In3Al2AsSb4 (R3m, no. 160) / vdW-DF2 / lowest zone-centre optic mode frequency (negative when imaginary) 25.05 cm⁻¹
La5Ga (Cmmm, no. 65) / DFT-PBEsol (remark: doubtful: it relaxed to a cell whose proportions differ from the given one's by over 8%) / lowest zone-centre optic mode frequency (negative when imaginary) 24.40 cm⁻¹
SrNa6F8 (R-3, no. 148) / DFT-PBEsol / lowest zone-centre optic mode frequency (negative when imaginary) 86.52 cm⁻¹ / direction-averaged optical dielectric constant 1.957 / directionally averaged long-wavelength refractive index 1.399 / signed birefringence (nε − nω) 0.009
TaAl2Cu (P4/mmm, no. 123) / DFT (LDA) / lowest zone-centre optic mode frequency (negative when imaginary) 141.1 cm⁻¹
NaBiHf2O6 (Imm2, no. 44), -1% [001] uniaxial strain / HISS+SOC / lowest zone-centre optic mode frequency (negative when imaginary) 50.74 cm⁻¹
Na2InGaSe4 (I-4, no. 82), under an applied pressure of 1 GPa / PBE0-1/3 / lowest zone-centre optic mode frequency (negative when imaginary) 54.52 cm⁻¹
SiS2 (Pna21) / r2SCAN+D3(BJ) / lowest zone-centre optic mode frequency (negative when imaginary) 99.30 cm⁻¹ / average lattice thermal conductivity at 300 K 8.058 W/m-K / mean phonon thermal conductivity κph at 300 K, excluding phonon-isotope scattering 8.156 W/m-K
H4NI (P4/nmm, no. 129) / HSE06+D3 / lowest zone-centre optic mode frequency (negative when imaginary) 52.72 cm⁻¹